Computed values

Q: What does r2SCAN shifted to the HSE06 gap give for CrYS3 (Pnma)?
A: The refractive index at 589 nm (along a) is 3.78, the refractive index at 589 nm (along b) is 4.05 and the refractive index at 589 nm (along c) is 3.49.

Q: What does r2SCAN+U shifted to the HSE06 gap give for CrSbO4 (I41md)?
A: The refractive index at 589 nm (across c) is 2.05 and the refractive index at 589 nm (along c) is 2.20.

Task: estimate the r2SCAN+rVV10 shifted to the HSE06 gap result for TbPmTl2Se4 (P2/m).
Answer: refractive index at 589 nm (along b) 2.97, refractive index at 589 nm (along a) 2.97 and refractive index at 589 nm (perpendicular to the ab plane) 3.05

Q: What does r2SCAN shifted to the HSE06 gap give for BeP2O6 (P21/c)?
A: The refractive index at 589 nm (at 4° from c) is 1.56, the refractive index at 589 nm (along b) is 1.56 and the refractive index at 589 nm (nearly perpendicular to the bc plane) is 1.58.

Task: estimate the r2SCAN+rVV10 shifted to the HSE06 gap result for SnAu2K2S4 (P-1).
Answer: refractive index at 589 nm (at 28° from a) 2.29, refractive index at 589 nm (at 34° from c) 2.41 and refractive index at 589 nm (at 52° from b) 2.44

Task: estimate the r2SCAN shifted to the HSE06 gap result for TlPu(CO3)2 (C2/c).
Answer: refractive index at 589 nm (at 18° from c) 1.72, refractive index at 589 nm (along b) 1.80 and refractive index at 589 nm (at 39° from a) 1.84

Task: estimate the r2SCAN shifted to the HSE06 gap result for Cs2EuF6 (P-3m1).
Answer: refractive index at 589 nm (across c) 1.83 and refractive index at 589 nm (along c) 1.73

Q: What does r2SCAN+rVV10 shifted to the HSE06 gap give for AgRaBr3 (C2/m)?
A: The refractive index at 589 nm (at 43° from c) is 1.90, the refractive index at 589 nm (along b) is 1.91 and the refractive index at 589 nm (at 42° from a) is 1.95.

Task: estimate the r²SCAN result for Sn2Ag3Sb (P4/mmm) (in the unit cell of Cu3Sn2Sb) (remark: doubtful).
Answer: refractive index at 589 nm 2.184

Q: What does r2SCAN shifted to the HSE06 gap give for PuK2O2F4 (C2/m)?
A: The refractive index at 589 nm (at 41° from c) is 1.52, the refractive index at 589 nm (along b) is 1.56 and the refractive index at 589 nm (at 43° from a) is 1.77.

Task: estimate the r2SCAN shifted to the HSE06 gap result for Mo4Bi2LiRbO16 (C2/c).
Answer: refractive index at 589 nm (along b) 2.25, refractive index at 589 nm (at 18° from c) 2.26 and refractive index at 589 nm (at 21° from a) 2.32

Q: What does r2SCAN shifted to the HSE06 gap with spin–orbit coupling give for BiInV2O8 (P-3m1)?
A: The refractive index at 589 nm (across c) is 2.14 and the refractive index at 589 nm (along c) is 2.23.

Task: estimate the r2SCAN+U+rVV10 shifted to the HSE06 gap result for VPb2RbCl8 (P2/m).
Answer: refractive index at 589 nm (at 32° from c) 1.92, refractive index at 589 nm (along b) 1.95 and refractive index at 589 nm (at 33° from a) 1.96

Task: estimate the r2SCAN+rVV10 shifted to the HSE06 gap result for C15H11N3O4S (P21).
Answer: refractive index at 589 nm (at 26° from a) 1.89, refractive index at 589 nm (along b) 2.07 and refractive index at 589 nm (at 16° from c) 2.11

Task: estimate the r2SCAN+rVV10 shifted to the HSE06 gap result for SrKPSe4 (P21/m).
Answer: refractive index at 589 nm (at 44° from c) 2.28, refractive index at 589 nm (at 26° from a) 2.36 and refractive index at 589 nm (along b) 2.37

Task: estimate the r2SCAN+rVV10 shifted to the HSE06 gap result for BPN3H9 (P21/c).
Answer: refractive index at 589 nm (at 25° from a) 1.61, refractive index at 589 nm (along b) 1.64 and refractive index at 589 nm (at 35° from c) 1.66